WS₂ containing 10^20.6 Nb atoms/cm³, grown at 1100 °C and anion richness 0.8 (0 = anion-poor, 1 = anion-rich) was studied in HSE06 defect energies with mass action, where its log₁₀(p/cm⁻³) equals 20.60 and its supersaturation (μ − μ_sat) equals -0.0411 eV.
Within HSE06, AgAlS2 (Pmc21) is found to have a magnetic moment per atom of 0.00 μB per atom.
Rb₆Zn₂O₅ (C2/m, No. 12) was studied in r²SCAN+rVV10, where its calculated Kane parameter E_p for the transition across the lowest direct bandgap equals 0.94 eV.
MoZrN₂ (P4/nmm, No. 129) was studied in PBEsol (remark: without LO-TO splitting), where its highest-frequency Γ mode without LO–TO splitting equals 572 1/cm.
Within r2SCAN, Hf₂V₃Ru (P6₃/mmc, No. 194) is found to have a density ρ of 10.50 g/cm^3, a signed distance to the hull of all other phases (positive above) of -36 meV per atom, a cohesive energy (E_coh) of 5.83 eV/atom and a total DOS at the Fermi energy of 0.60 per eV per atom.
davemaoite (CaSiO₃) (Pm3̄m, No. 221) was studied in HSE06, where its E_form equals -2.91 eV/atom. Experiment gives CaSiO3 (wollastonite, P-1) a formation enthalpy of -3.3788 eV/atom (298 K).
Within r²SCAN+rVV10, rock-salt BaSe (Fm-3m) is found to have a density ρ of 4.98 g/cm^3 and a cohesive energy (E_coh) of 4.86 eV/atom. In experiments on it, the density is 5.02 g/cm³ (cubic, 298 K) and the cohesive energy is 186 kcal/mol, or 4.03 eV per atom (six-coordinate structure).
K3VO4 (I-42m) was studied in r2SCAN, where its ε(0) equals 5.9.
Within r²SCAN+D3(BJ), zinc blende AlP ((110) plane strained biaxially by +1.6%, remaining dimensions unchanged) is found to have a calculated minimum direct band gap of 3.613 eV. Experimentally, unstrained AlP (zincblende, F-43m) has a smallest direct gap of 3.62 eV (300 K, excitonic gap, photoluminescence).
Co₂C (Pnnm, No. 58) was studied in r2SCAN, where its maximum local magnetic moment equals 0.69 Bohr magnetons, its J_s equals 0.00 T, its absolute DOS spin polarization at E_F equals 0.0 % and its energy change from FM to the most stable non-FM ordering equals -19 meV per magnetic atom.
Within HSE06, Ta₂CN₂ (P3̄m1, No. 164) is found to have a calculated smallest direct gap of 1.21 eV.
NaIrSeS (P3m1, No. 156) was studied in r2SCAN, where its cell volume per atom equals 19.3 Å^3/atom.
A 2D slab of 2H-TaS₂ (3-layer slab) was studied in LDA, where its cleavage energy equals 0.32 J m-2.
Within r2SCAN, Na3NbO4 (P63mc) is found to have a density ρ of 2.99 g/cm^3 and a cohesive energy (E_coh) of 5.01 eV/atom. In the lab, Na3NbO4 (monoclinic, C2/m) shows a density of 3.84 g/cm³.
MgAlSiN₃ (P2₁, No. 4) was studied in PBEsol, fully quasi-harmonic, where its average linear CTE at room temperature from full quasi-harmonic PBEsol calculations equals 3.9 ppm/°C.
Within r2SCAN, SrEuU₂O₈ (R3̄m, No. 166) is found to have a density ρ of 8.65 g/cm^3, a signed distance to the hull of all other phases (positive above) of 7 meV per atom, a cohesive energy (E_coh) of 6.63 eV/atom and a total DOS at the Fermi energy of 0.58 per eV per atom.